Crystal & Space group & Theory & Result \\
\hline
Pt$_{2}$Ta & Immm, no. 71 & TM & DOS within ~0.2 eV of E$_{F}$ 0.512 states/eV per atom; mean Fermi velocity ⟨v$_{F}$⟩ 6.161 10⁵ m/s \\
yttrium monotelluride & P6$_{3}$/mmc, no. 194 & r²SCAN+rVV10 & ħω_p (intraband, unscreened) 2.43 eV; minimum unscreened plasma energy over polarizations 2.01 eV; lowest plasmon frequency 15.91 eV; quasi-static Q$_{LSPR}$ (−ε$_{1}$/ε$_{2}$) at 633 nm 0.97; opaque-surface solar absorptance α$_{sol}$ 46 %; visible light transmittance of a 10 nm film 67 % \\